DFT results

LiYbSi in P-6m2 by r²SCAN-L (remark: doubtful: it includes the strain energy of another functional's geometry) → formation energy per atom -0.42 eV per atom
PbSn2HgSe4 in Imma, 46% unlike-species pairs, Imma ordering by DFT (PBEsol) → formation energy per atom -0.37 eV per atom
La2Pd4CuSn3 in P-4m2 by DFT (r2SCAN) → formation energy per atom -0.76 eV per atom
FePb2C6As6 in P-31m by DFT (r2SCAN) (remark: doubtful: it includes the strain energy of another functional's geometry) → formation energy per atom 1.18 eV per atom
C24H38N6O4P2PdS4 in P-1 by r²SCAN+rVV10 → formation energy per atom -0.24 eV per atom
ZnWN2 in P63/mmc by SCAN (remark: doubtful: it includes the strain energy of another functional's geometry) → formation energy per atom -0.36 eV per atom
(YxSc1−x)2Si2O7 (x = 0.65) in C2/m, disordered solid solution by DFT (r2SCAN) (remark: The cell didn't keep the structure that is given, since the atoms of one kind of site moved 0.11 Å together, so its values are those of a distorted form) → formation energy per atom -3.48 eV per atom
As2S3 in Pnma by HSE06+D3 → formation energy per atom -0.12 eV per atom [observed: As2S3 (orpiment, P21/c): formation enthalpy -96.2 kJ/mol (298.15 K)]